Formula  Symmetry  Functional  Result
Ba1 Hf1 S3  No. 12  r2SCAN+rVV10  energy above the hull (EAH) 51 meV/atom; crystal binding energy relative to isolated atoms 5.74 eV/atom; density 5.43 g cm⁻³; ΔHf (incl. SOC) -2.112 eV/atom
I7 Rb1 Sn2 Tl2  No. 44  r2SCAN+rVV10  energy above the hull (EAH) 73 meV/atom; crystal binding energy relative to isolated atoms 2.62 eV/atom; density 4.96 g cm⁻³; ΔHf (incl. SOC) -0.694 eV/atom
C6H6ClN  Pnma  r2SCAN+rVV10  energy above the hull (EAH) 252 meV/atom; crystal binding energy relative to isolated atoms 4.84 eV/atom; density 1.55 g cm⁻³
Fe3V(PO4)4  Pm  r2SCAN+U  energy above the hull (EAH) 12 meV/atom; density 3.59 g cm⁻³